M'-yttrium tantalate / DFT (r2SCAN) / √⟨u²⟩ per Cartesian component for Y at 0 K 0.034 Å / √⟨u²⟩ per Cartesian component for Ta at 0 K 0.027 Å / √⟨u²⟩ per Cartesian component for O at 0 K 0.054 Å
MnV2O6 in C2/c / r²SCAN+U / √⟨u²⟩ per Cartesian component for Mn at 0 K 0.046 Å / √⟨u²⟩ per Cartesian component for V at 0 K 0.043 Å / √⟨u²⟩ per Cartesian component for O at 0 K 0.066 Å
Lu₂(CN₂)₃ (lutetium carbodiimide) in R-3c, #167 / DFT (r2SCAN) / √⟨u²⟩ per Cartesian component for Lu at 0 K 0.033 Å / √⟨u²⟩ per Cartesian component for C at 0 K 0.059 Å / √⟨u²⟩ per Cartesian component for N at 0 K 0.065 Å
Ba₄ZrAs₄ in P4₂/nmc, #137 / r²SCAN+rVV10 / √⟨u²⟩ per Cartesian component for Ba at 0 K 0.044 Å / √⟨u²⟩ per Cartesian component for Zr at 0 K 0.038 Å / √⟨u²⟩ per Cartesian component for As at 0 K 0.048 Å
apatite-type Ba₂La₃Si₃O₁₂F / DFT (r2SCAN) / √⟨u²⟩ per Cartesian component for Ba at 0 K 0.037 Å / √⟨u²⟩ per Cartesian component for La at 0 K 0.033 Å / √⟨u²⟩ per Cartesian component for Si at 0 K 0.041 Å / √⟨u²⟩ per Cartesian component for O at 0 K 0.060 Å / √⟨u²⟩ per Cartesian component for F at 0 K 0.072 Å
sodalite-type Ca₄Al₆O₁₂Te / DFT (r2SCAN) / √⟨u²⟩ per Cartesian component for Ca at 0 K 0.055 Å / √⟨u²⟩ per Cartesian component for Al at 0 K 0.045 Å / √⟨u²⟩ per Cartesian component for O at 0 K 0.062 Å / √⟨u²⟩ per Cartesian component for Te at 0 K 0.047 Å